First-principles data

Y₂Pd₉Pt (P4/mmm) was studied in r2SCAN, where its plasma frequency equals 3.50 eV, its rms Fermi velocity equals 3.34 ×10⁵ m/s, its resistivity times mean free path equals 17.5 ×10⁻¹⁶ Ω m², its lowest plasma frequency equals 2.19 eV, its highest plasma frequency equals 4.00 eV and its resistivity times mean free path along best axis equals 14.2 ×10⁻¹⁶ Ω m².
Nb₅Si₃ (I4/mcm) was studied in r2SCAN, where its plasma frequency equals 3.64 eV, its rms Fermi velocity equals 4.73 ×10⁵ m/s, its resistivity times mean free path equals 18.3 ×10⁻¹⁶ Ω m², its lowest plasma frequency equals 3.61 eV, its highest plasma frequency equals 3.70 eV and its resistivity times mean free path along best axis equals 17.6 ×10⁻¹⁶ Ω m².
Au₇Zn₅ (C2/m) was studied in r2SCAN, where its plasma frequency equals 7.02 eV, its rms Fermi velocity equals 11.0 ×10⁵ m/s, its resistivity times mean free path equals 11.5 ×10⁻¹⁶ Ω m², its lowest plasma frequency equals 6.50 eV, its highest plasma frequency equals 7.27 eV and its resistivity times mean free path along best axis equals 10.8 ×10⁻¹⁶ Ω m².
Within r2SCAN, Pt₇Sb (Fm3̄m) is found to have a plasma frequency of 3.71 eV, a rms Fermi velocity of 2.60 ×10⁵ m/s and a resistivity times mean free path of 10.4 ×10⁻¹⁶ Ω m².
Within r²SCAN+rVV10, Rb₂NaZnBi₂ (Ibam) is found to have a plasma frequency of 1.35 eV, a rms Fermi velocity of 2.18 ×10⁵ m/s, a resistivity times mean free path of 64.6 ×10⁻¹⁶ Ω m², a lowest plasma frequency of 0.68 eV, a highest plasma frequency of 1.59 eV and a resistivity times mean free path along best axis of 45.3 ×10⁻¹⁶ Ω m².
Within r2SCAN, Mo₃IrB₃ (Cmcm) is found to have a plasma frequency of 3.85 eV, a rms Fermi velocity of 3.53 ×10⁵ m/s, a resistivity times mean free path of 12.6 ×10⁻¹⁶ Ω m², a lowest plasma frequency of 3.52 eV, a highest plasma frequency of 4.38 eV and a resistivity times mean free path along best axis of 10.0 ×10⁻¹⁶ Ω m².
Within r2SCAN, YTi₂CoIr (I4mm) is found to have a plasma frequency of 3.15 eV, a rms Fermi velocity of 3.20 ×10⁵ m/s, a resistivity times mean free path of 16.7 ×10⁻¹⁶ Ω m², a lowest plasma frequency of 3.05 eV, a highest plasma frequency of 3.34 eV and a resistivity times mean free path along best axis of 14.4 ×10⁻¹⁶ Ω m².
Sr₂Au₄Ga₃Si (P4̄m2) was studied in r2SCAN, where its plasma frequency equals 4.83 eV, its rms Fermi velocity equals 7.07 ×10⁵ m/s, its resistivity times mean free path equals 15.4 ×10⁻¹⁶ Ω m², its lowest plasma frequency equals 2.33 eV, its highest plasma frequency equals 5.68 eV and its resistivity times mean free path along best axis equals 11.1 ×10⁻¹⁶ Ω m².
Within r2SCAN, Rh₂FeAl (P4/mmm) is found to have a plasma frequency of 2.54 eV, a rms Fermi velocity of 3.53 ×10⁵ m/s, a resistivity times mean free path of 29.4 ×10⁻¹⁶ Ω m², a lowest plasma frequency of 1.85 eV, a highest plasma frequency of 2.83 eV and a resistivity times mean free path along best axis of 24.6 ×10⁻¹⁶ Ω m².
Within r2SCAN, HfVZn₄ (F4̄3m) is found to have a plasma frequency of 2.76 eV, a rms Fermi velocity of 3.52 ×10⁵ m/s, a resistivity times mean free path of 24.6 ×10⁻¹⁶ Ω m² and a spin polarisation of current of -60 %.
Within r2SCAN, CaLaCuGa (F4̄3m) is found to have a plasma frequency of 4.38 eV, a rms Fermi velocity of 4.93 ×10⁵ m/s and a resistivity times mean free path of 13.9 ×10⁻¹⁶ Ω m².
Within r2SCAN, LaYMn2Si2C (Cm) is found to have a plasma frequency of 0.90 eV, a rms Fermi velocity of 1.71 ×10⁵ m/s, a resistivity times mean free path of 115 ×10⁻¹⁶ Ω m², a lowest plasma frequency of 0.80 eV, a highest plasma frequency of 1.01 eV and a resistivity times mean free path along best axis of 102 ×10⁻¹⁶ Ω m².
Within r2SCAN, La₃RuAg (Pnma) is found to have a plasma frequency of 2.15 eV, a rms Fermi velocity of 2.52 ×10⁵ m/s, a resistivity times mean free path of 28.6 ×10⁻¹⁶ Ω m², a lowest plasma frequency of 1.83 eV, a highest plasma frequency of 2.59 eV and a resistivity times mean free path along best axis of 20.4 ×10⁻¹⁶ Ω m².
Within r2SCAN, Nb2Pt9Zn (P4/mmm) is found to have a plasma frequency of 2.12 eV, a rms Fermi velocity of 3.52 ×10⁵ m/s, a resistivity times mean free path of 49.4 ×10⁻¹⁶ Ω m², a lowest plasma frequency of 2.09 eV, a highest plasma frequency of 2.18 eV and a resistivity times mean free path along best axis of 49.2 ×10⁻¹⁶ Ω m².
Within r2SCAN, Sc6IrZn5 (Cmmm) is found to have a plasma frequency of 3.39 eV, a rms Fermi velocity of 3.72 ×10⁵ m/s, a resistivity times mean free path of 16.5 ×10⁻¹⁶ Ω m², a lowest plasma frequency of 3.01 eV, a highest plasma frequency of 3.80 eV and a resistivity times mean free path along best axis of 13.4 ×10⁻¹⁶ Ω m².
Mg₅CrRh₆ (Immm) was studied in r2SCAN, where its plasma frequency equals 4.14 eV, its rms Fermi velocity equals 4.49 ×10⁵ m/s, its resistivity times mean free path equals 14.0 ×10⁻¹⁶ Ω m², its lowest plasma frequency equals 3.43 eV, its highest plasma frequency equals 4.95 eV and its resistivity times mean free path along best axis equals 10.9 ×10⁻¹⁶ Ω m².
Within r2SCAN, Np₂S₃ (Pnma) is found to have a plasma frequency of 0.20 eV, a rms Fermi velocity of 1.20 ×10⁵ m/s, a lowest plasma frequency of 0.15 eV, a highest plasma frequency of 0.26 eV, a resistivity times mean free path along best axis of 965 ×10⁻¹⁶ Ω m² and a spin polarisation of current of 57 %.
Within r2SCAN, ZrIrAl (Amm2) is found to have a plasma frequency of 2.81 eV, a rms Fermi velocity of 2.90 ×10⁵ m/s, a resistivity times mean free path of 19.7 ×10⁻¹⁶ Ω m², a lowest plasma frequency of 2.55 eV, a highest plasma frequency of 3.13 eV and a resistivity times mean free path along best axis of 16.7 ×10⁻¹⁶ Ω m².
Within r2SCAN, Li₂Nd₂Ge₃ (Cmcm) is found to have a plasma frequency of 1.97 eV, a rms Fermi velocity of 4.29 ×10⁵ m/s, a resistivity times mean free path of 59.4 ×10⁻¹⁶ Ω m², a lowest plasma frequency of 1.38 eV, a highest plasma frequency of 2.26 eV and a resistivity times mean free path along best axis of 44.6 ×10⁻¹⁶ Ω m².
Within r2SCAN, CuAg₅ (P4/mmm) is found to have a plasma frequency of 8.53 eV, a rms Fermi velocity of 13.2 ×10⁵ m/s, a resistivity times mean free path of 9.24 ×10⁻¹⁶ Ω m², a lowest plasma frequency of 8.28 eV, a highest plasma frequency of 9.00 eV and a resistivity times mean free path along best axis of 8.84 ×10⁻¹⁶ Ω m².
BiGaAsO₆ (P3̄1c) was studied in r2SCAN, where its plasma frequency equals 2.71 eV, its rms Fermi velocity equals 3.78 ×10⁵ m/s, its resistivity times mean free path equals 26.8 ×10⁻¹⁶ Ω m², its lowest plasma frequency equals 2.45 eV, its highest plasma frequency equals 3.18 eV and its resistivity times mean free path along best axis equals 20.6 ×10⁻¹⁶ Ω m².
Within r2SCAN, Au₅Al (Cmmm) is found to have a plasma frequency of 7.22 eV, a rms Fermi velocity of 11.0 ×10⁵ m/s, a resistivity times mean free path of 10.7 ×10⁻¹⁶ Ω m², a lowest plasma frequency of 6.56 eV, a highest plasma frequency of 7.57 eV and a resistivity times mean free path along best axis of 9.59 ×10⁻¹⁶ Ω m².
Mg5Zn (Cm) was studied in r2SCAN, where its plasma frequency equals 6.78 eV, its rms Fermi velocity equals 10.5 ×10⁵ m/s, its resistivity times mean free path equals 11.8 ×10⁻¹⁶ Ω m², its lowest plasma frequency equals 6.54 eV, its highest plasma frequency equals 7.14 eV and its resistivity times mean free path along best axis equals 11.0 ×10⁻¹⁶ Ω m².
Within r2SCAN, Sc₅Mg₂Ir₂Pd (P4/mbm) is found to have a plasma frequency of 2.59 eV, a rms Fermi velocity of 2.32 ×10⁵ m/s, a resistivity times mean free path of 20.5 ×10⁻¹⁶ Ω m², a lowest plasma frequency of 1.94 eV, a highest plasma frequency of 3.55 eV and a resistivity times mean free path along best axis of 14.4 ×10⁻¹⁶ Ω m².
Within r2SCAN, PdSnSe₂ (Pmn2₁) is found to have a plasma frequency of 2.37 eV, a rms Fermi velocity of 4.48 ×10⁵ m/s, a resistivity times mean free path of 40.6 ×10⁻¹⁶ Ω m², a lowest plasma frequency of 1.28 eV, a highest plasma frequency of 3.29 eV and a resistivity times mean free path along best axis of 22.5 ×10⁻¹⁶ Ω m².
La2Ir4SnSi3 (P-4m2) was studied in r2SCAN, where its plasma frequency equals 3.77 eV, its rms Fermi velocity equals 4.90 ×10⁵ m/s, its resistivity times mean free path equals 18.2 ×10⁻¹⁶ Ω m², its lowest plasma frequency equals 2.23 eV, its highest plasma frequency equals 4.34 eV and its resistivity times mean free path along best axis equals 14.2 ×10⁻¹⁶ Ω m².
La2TiPt3Ge4 (P-4m2) was studied in r2SCAN, where its plasma frequency equals 3.05 eV, its rms Fermi velocity equals 3.97 ×10⁵ m/s, its resistivity times mean free path equals 25.3 ×10⁻¹⁶ Ω m², its lowest plasma frequency equals 1.06 eV, its highest plasma frequency equals 3.66 eV and its resistivity times mean free path along best axis equals 18.4 ×10⁻¹⁶ Ω m².
Within r2SCAN, Ni12AlGe3 (P4/mmm) is found to have a plasma frequency of 1.89 eV, a rms Fermi velocity of 1.63 ×10⁵ m/s, a resistivity times mean free path of 27.8 ×10⁻¹⁶ Ω m², a lowest plasma frequency of 1.63 eV, a highest plasma frequency of 2.00 eV and a resistivity times mean free path along best axis of 24.4 ×10⁻¹⁶ Ω m².
Y₃O (P6₃22) was studied in r2SCAN, where its plasma frequency equals 1.64 eV, its rms Fermi velocity equals 1.71 ×10⁵ m/s, its resistivity times mean free path equals 33.3 ×10⁻¹⁶ Ω m², its lowest plasma frequency equals 1.28 eV, its highest plasma frequency equals 2.20 eV and its resistivity times mean free path along best axis equals 17.9 ×10⁻¹⁶ Ω m².
Cu₃TiTe₃Se (R3m) was studied in r²SCAN+rVV10, where its plasma frequency equals 2.15 eV, its rms Fermi velocity equals 2.05 ×10⁵ m/s, its resistivity times mean free path equals 23.8 ×10⁻¹⁶ Ω m², its lowest plasma frequency equals 1.94 eV, its highest plasma frequency equals 2.52 eV and its resistivity times mean free path along best axis equals 17.4 ×10⁻¹⁶ Ω m².
Zr5BBi3 (P63/mcm) was studied in r2SCAN, where its plasma frequency equals 2.27 eV, its rms Fermi velocity equals 3.69 ×10⁵ m/s, its resistivity times mean free path equals 37.5 ×10⁻¹⁶ Ω m², its lowest plasma frequency equals 1.94 eV, its highest plasma frequency equals 2.81 eV and its resistivity times mean free path along best axis equals 24.6 ×10⁻¹⁶ Ω m².
YPdIn (P6̄2m) was studied in r2SCAN, where its plasma frequency equals 3.67 eV, its rms Fermi velocity equals 3.66 ×10⁵ m/s, its resistivity times mean free path equals 16.5 ×10⁻¹⁶ Ω m², its lowest plasma frequency equals 2.81 eV, its highest plasma frequency equals 4.96 eV and its resistivity times mean free path along best axis equals 9.63 ×10⁻¹⁶ Ω m².